Simulation summary

compound; space group; functional; remark; formation energy [eV/atom]; experiment
HfZrTi2Si4; No. 6; AM05; -; -0.92; -
PbCu2SiSe4; No. 152; r²SCANh; -; -0.46; -
Ca4GeBr5; No. 12; r²SCAN+rVV10; -; -1.86; -
TiFe5Co6; No. 65; r²SCAN; -; -0.23; -
Lu3GeS2; No. 164; PET-OMAD-S (machine-learned potential); -; -1.51; -
ScIr2Co; No. 123; HSE; doubtful: it includes the strain energy of another functional's geometry; -0.55; -
TiTaSi; No. 129; r²SCAN; -; -0.55; -
SrIr3B2; No. 191; GGA-PBEsol; -; -0.50; -
TlRuBr6; C2/m; r²SCAN+rVV10; -; -0.46; -
Ba3PdI2; No. 71; r²SCAN+rVV10; -; -1.27; -
LiOH; No. 129; PET-OMATPES (a learned potential that was trained on r²SCAN), at its own relaxed structure and not DFT's; -; -1.65; formation enthalpy -487.5 kJ/mol, or -1.684 eV/atom (298 K, reaction-solution calorimetry)
MnNi2; No. 227; DFT-LDA; not the ground state; 0.18; -